DFT results

Task: estimate the MEAM (force field) result for L10 FeNi (P4/mmm).
Answer: unit cell volume (2 atoms) 23.02 Å³ and volume per atom 11.51 Å³